Crystal & Symmetry & Case & Theory & Remark & Result \\
\hline
CuZn3Se4 (copper zinc selenide) & P-43m, no. 215 & - & DFT (r2SCAN) & - & shear modulus μ 21.5 GPa; Young modulus 58.2 GPa; Poisson's ratio σ 0.35; density ρ 5.41 g/cm³; modulus of hydrostatic compression 65.9 GPa; elastic anisotropy (universal index) 1.0 \\
Ba6AsSe3S2 & C2/m, no. 12 & - & hybrid DFT (HSE06) & - & computed bandgap energy 1.16 eV \\
RbLiNpBr6 (rubidium lithium neptunium bromide) & P-31c, no. 163 & - & r2SCAN+U & - & fully spin-polarised energy range at the top of the valence band 0.19 eV; opposite-spin conduction band edge above the CBM 0.80 eV \\
YAgTe2 (yttrium silver telluride) & Pmm2, no. 25 & - & DFT-PBEsol & - & polycrystalline shear modulus in the Voigt-Reuss-Hill approximation 15.83 GPa; E_Hill 42.30 GPa; Voigt-Reuss-Hill Poisson ratio ν_VRH 0.336; v_L (polycrystal) 3.046 km/s; v_t (polycrystal) 1.513 km/s; elastic Debye temperature θ_D 168.2 K \\
orthorhombic BaMgF4(010)/orthorhombic ScAlN2(010) [wurtzite (10-10)] heterojunction & - & - & r2SCAN+rVV10 with HSE06 band edges & - & valence band offset E_v(BaMgF4) − E_v(ScAlN2) -5.63 eV; conduction band offset E_c(BaMgF4) − E_c(ScAlN2) -0.38 eV \\
Ba-Mg-In-Sn compound Ba2MgIn3Sn4 & P-4m2, no. 115 & - & DFT (r2SCAN) & - & DOS at the Fermi level 0.28 per eV per atom \\
cubic AlAs(110) with a Td-WTe2(001) overlayer & - & - & r2SCAN+rVV10 & - & shortest interatomic distance across the interface 3.58 angstrom; interfacial dipole shift -0.04 eV \\
La-Ni-In compound La3Ni2In7 & Cmmm, no. 65 & - & DFT (r2SCAN) & - & spread of the SC gap Δ(k) over the FS (r2SCAN, incl. any SOC correction) 59 %; clean-limit London penetration depth (r2SCAN, with any spin-orbit correction) 74 nm; coherence length ξ of the defect-free superconductor from r2SCAN, with any correction for spin-orbit interaction 278 nm; r2SCAN λ⟨ω²⟩ with spin-orbit correction where applied 59 meV²; ω_log (r2SCAN, with any SOC correction) 7.3 meV; J_d (clean limit) 6.5 MA/cm² \\
Bi2Te3 (bismuth telluride) & P-3m1, no. 164 & - & HSE06+SOC & - & σ/τ at zero doping and T = 300 K 0.35 ×10¹⁸ per Ω m s; σ/τ at zero doping and T = 600 K 2.3 ×10¹⁸ per Ω m s; σ/τ at zero doping and T = 900 K 5.0 ×10¹⁸ per Ω m s \\
TiCu4Cd & F-43m & on the lattice of ZrCu4Cd & hybrid DFT (HSE06) & - & mean density of states in a window of roughly ±0.2 eV centred on E_F 0.250 states/eV per atom; polycrystalline shear modulus in the Voigt-Reuss-Hill approximation 44.17 GPa; E_Hill 114.8 GPa; C11 150.1 GPa; C12 67.75 GPa; C44 46.29 GPa \\
Fr2Ni2Br3Cl3 & R-3m, no. 166 & on the lattice of Fr2Pd2Br3Cl3 & DFT-PBEsol & - & mean density of states in a window of roughly ±0.2 eV centred on E_F 0.546 states/eV per atom; spin polarization around the Fermi energy -33.73 %; largest single-site spin moment (m_max) 0.356 μB \\
Cu-Al compound Cu2Al & P-3m1, no. 164 & - & DFT (r2SCAN) & - & volume per atom 12.3 A^3/atom \\
AlV3O9 (aluminum vanadium oxide) & C2/c, no. 15 & n-type conduction & HSE06+SOC & The electrons are so heavy that they may hop rather than move in bands, which the calculation assumes & Seebeck coefficient S at T = 600 K and doping concentration 1e+18 cm⁻³ -751 μV/K; Seebeck coefficient S at T = 600 K and doping concentration 1e+19 cm⁻³ -552 μV/K; Seebeck coefficient S at T = 600 K and doping concentration 1e+20 cm⁻³ -354 μV/K; Seebeck coefficient S at T = 600 K and doping concentration 1e+21 cm⁻³ -159 μV/K \\
TiGe4O10 & P-1 & - & DFT (r2SCAN) & - & volume per atom 9.5 A^3/atom \\
Zn3BeS4 (zinc beryllium sulfide) & I-42m, no. 121 & neutral beryllium monovacancy (VBe), Be-rich & DFT (r2SCAN) & - & defect formation energy (no ionic relaxation) 5.25 eV; net moment change 0.0 μB \\
Ca3SiO & Pnma, no. 62 & p-type carriers & HSE06+SOC & - & largest ratio of power factor to scattering time at 600 K 26 ×10¹⁰ W/(m K² s); largest ratio of power factor to scattering time at 900 K 45 ×10¹⁰ W/(m K² s) \\
As4S3O & P1, no. 1 & -1.5% biaxial strain in the (001) plane & HSE06+D3(BJ) & - & computed minimum vertical band gap 1.447 eV; E(ε) − E(0) 2.815 meV per atom; mean in-plane stress (negative in compression) -1.476 GPa \\
ferroelectric orthorhombic ZrO2(100) with a bcc Ra(100) overlayer & - & - & r2SCAN+rVV10 & - & shortest interatomic distance across the interface 2.69 angstrom; interfacial dipole shift -1.34 eV \\
Co-Rh compound Co2Rh3 & C2/m, no. 12 & - & DFT (r2SCAN) & - & N_3d(E_F) of Co in states/(eV·Co atom) 0.94; N_4d(E_F) of Rh in states/(eV·Rh atom) 1.11 \\
C13H10F3NO2 & P-1 & - & r2SCAN+SOC & - & band gap E_g including spin-orbit coupling (r2SCAN) 1.79 eV \\
La-Cu-Zn compound LaCuZn11 & C2/m, no. 12 & - & DFT (r2SCAN) & metallic, and in good metals electrons carry most of the heat & Pugh ratio (K/G) 1.69; longitudinal acoustic velocity 4.64 km/s; sound velocity v_T (shear mode) 2.67 km/s; Debye-averaged speed of sound 2.96 km/s; θ_Debye 354 K; minimum lattice contribution to the thermal conductivity 0.89 W/(m·K) \\
hexagonal CaAl2O4 & - & - & DFT (r2SCAN) & - & maximum polar LO phonon wavenumber 926 cm⁻¹ \\
Sr2AuAsO6 & C2/m, no. 12 & -1.5% biaxial strain in the (010) plane & DFT (r2SCAN) & - & computed minimum vertical band gap 1.942 eV \\
CrNi9Ge2 (chromium nickel germanide) & P4/mmm, no. 123 & - & DFT (r2SCAN) & - & Cr magnetic moment 2.29 μB \\